## Sr3CaIr2O9 [No. 14], (101) facet, terminated by a half layer of O over Sr2O0.5 (out of Sr3O) and O
r2SCAN meta-GGA results
electron work function: 3.0 eV

## BaSr3Ag [No. 11]
r2SCAN meta-GGA results
first-neighbor distance r(Sr–Ag): 3.21 Å
first-neighbor distance r(Ba–Ag): 3.58 Å

## YPdZn [No. 62]
r2SCAN meta-GGA results
Bader volume averaged over Y sites: 15.7 Å³
Bader volume averaged over Pd sites: 25.1 Å³
Bader volume averaged over Zn sites: 17.4 Å³

## MoSi2-type Au2Al [I4/mmm], +3% biaxial strain in the (110) plane, other dimensions held
PET-OMAD-S (machine-learned potential) results
lowest optical phonon frequency at Γ (imaginary shown as negative): 58.98 cm⁻¹